Computed values

With r2SCAN+rVV10, we obtain for a Ti8C5(0001)/hexagonal MoTe2(0001) stack a shortest distance across of 2.80 Å and an interface dipole of 0.41 eV.
Calculations on an Ag(110) contact to single-layer MoTe2 with r2SCAN+rVV10 yield a unrelaxed work of separation of 0.788 J/m², a spacing of 2.65 Å and a work function of the contact of 4.13 eV.
Calculations on Na3O6SbZn2 (C2/m) with r2SCAN+SOC yield a valence spin splitting of 0.00 meV, a valence spin splitting coefficient α of 0.00 eV Å, a conduction spin splitting of 0.00 meV and a conduction spin splitting coefficient α of 0.00 eV Å.
Calculations on HfTiCo2B6 (Amm2) (1 + 1 superlattice) with r2SCAN+rVV10 yield a density of states within about 0.4 eV of the Fermi level of 0.218 states/eV per atom.
Calculations on Ag3NbS4 (Pmn21) with DFT (r2SCAN) yield a nearest neighbours (Nb–S) of 2.28 Å and a nearest neighbours (Ag–S) of 2.51 Å.
With DFT (r2SCAN), we obtain for the 237Np Mössbauer effect in Np2O8Pb (C2/m) an isomer shift against NpAl2 (Np) of -71 mm/s, a quadrupole coupling (Np) of -220.90 mm/s, a field gradient Vzz (Np) of -113 ×10²¹ V/m² and a field gradient's asymmetry (Np) of 0.96.
Calculations on AgHfSc (Cmcm) with DFT (r2SCAN) yield an absorption of a small sphere in water (400 to 700 nm) of 16 μm²/μm³ and an absorption of a small sphere in water (700 to 1350 nm) of 5.9 μm²/μm³.
With DFT (r2SCAN), we obtain for Au7Ca2Sn (P-4m2) a width of hyperbolic range of 0.00 eV and a mean interband ε2 from 800 to 2500 nm of 47.
Calculations on a neutral tellurium vacancy (VTe) in BiInTe (Pnma) (Te-rich conditions) with r2SCAN+rVV10 yield a unrelaxed formation energy of 2.90 eV and a change of net moment of 0.0 μB.
With DFT (r2SCAN), we obtain for Co8Al (I4/mmm) a site moments (Al) of -0.09 μB.
With DFT-PBEsol, we obtain for In12Mn (Im-3) a density of states within about 0.4 eV of the Fermi level of 0.501 states/eV per atom, a spin polarisation near the Fermi level of -15.91 % and a largest spin moment on one atom of 3.508 μB.
Calculations on Ba3Lu2O5Te (P4/mmm) with r2SCAN shifted to the HSE06 gap yield a refractive index at 589 nm (across c) of 2.21 and a refractive index at 589 nm (along c) of 2.28.
With hybrid DFT (HSE06), we obtain for fluorine substituting for oxygen adjacent to phosphorus substituting for silicon (FO–PSi) in disilicon dinitride oxide (Cmc21) a binding energy (positive if they attract) (F_O(+1) + P_Si(+1) → F_O–P_Si(+2)) of -1.30 eV, a binding energy (positive if they attract) (F_O(-1) + P_Si(+1) → F_O–P_Si(0)) of 2.17 eV and a binding energy (positive if they attract) (F_O(-1) + P_Si(-1) → F_O–P_Si(-2)) of 1.01 eV.
With hybrid DFT (HSE06), we obtain for CuNi2O8P2 (P-1) an electronic permittivity of 3.21, a refractive index of 1.79, a birefringence of 0.099, a reflectance below the gap of 0.080 and an electronic polarisability of 14.4 Å³ per formula unit.
Calculations on neodymium(III) formate (R3m) with DFT (r2SCAN) (remark: 4f levels left out) yield an energy above hull of 122 meV/atom and a density of 3.51 g/cm³.
Calculations on conduction electrons in CuPbSm (P63mc) with hybrid DFT (HSE06) yield a highest power factor over relaxation time (300 K) of 2.3 ×10¹⁰ W/(m K² s), a highest power factor over relaxation time (600 K) of 8.2 ×10¹⁰ W/(m K² s) and a highest power factor over relaxation time (900 K) of 15 ×10¹⁰ W/(m K² s).